First-principles data

PBE predicts that BiRuFe2O6 (R3) (remark: not the ground state) has a unit cell volume (hexagonal axes, 30 atoms) of 361.5 Å³. r²SCAN gives hafnia (HfO2) (Pmn21) a unit cell volume of 66.87 Å³ and a number of formula units Z of 2. PBEsol predicts that BaPtNiAl5 (Imm2) has a unit cell volume (16 atoms) of 300.0 Å³ and a volume per atom of 18.75 Å³. r2SCAN+rVV10 gives In2Se2S (R3m) a unit cell volume (hexagonal axes, Z = 3) of 394.2 Å³ and a volume per atom of 26.28 Å³. SevenNet-l3i5 (machine-learned potential) gives HfTa3O8 (Immm) a unit cell volume of 293.6 Å³, a number of atoms in the cell of 24 and a volume per atom of 12.23 Å³. r2SCAN+U predicts that Tm2V2O7 pyrochlore has a unit cell volume of 971.5 Å³, a number of atoms in the cell of 88 and a volume per atom of 11.04 Å³. PBE predicts that BaSrZrTiO6 (Pmmm) has a unit cell volume (10 atoms) of 136.9 Å³. r2SCANh gives anti-Th3P4-type La4Sb3 a unit cell volume (Z = 4) of 916.2 Å³ and a volume per atom of 32.72 Å³. r²SCAN predicts that Ti2GeN (P63/mmc) has a unit cell volume of 101.9 Å³ and a number of formula units Z of 2. r²SCAN gives Fe5W3 (R32) a unit cell volume (hexagonal axes, Z = 3) of 315.0 Å³. MS2 predicts that V2PdN (P63/mmc) has a unit cell volume of 91.80 Å³ and a number of atoms in the cell of 8. MACE-MPA-0 (machine-learned potential) gives Ba3O2S (P-3m1) a unit cell volume (6 atoms) of 152.1 Å³. r2SCAN+rVV10 gives BaAs (P-62m) a unit cell volume of 429.0 Å³, a number of formula units Z of 6 and a volume per atom of 35.75 Å³. PET-OMat-S (machine-learned potential) gives AlGaNAs (Pmc21) a unit cell volume (Z = 2) of 131.5 Å³ and a volume per atom of 16.43 Å³. PET-OMAD-S+D3(BJ) (machine-learned potential) predicts that GeSiO4 (P21) has a unit cell volume of 178.4 Å³ and a number of atoms in the cell of 12. r²SCAN predicts that RbSiHS (P21/m) has a unit cell volume (8 atoms) of 188.6 Å³.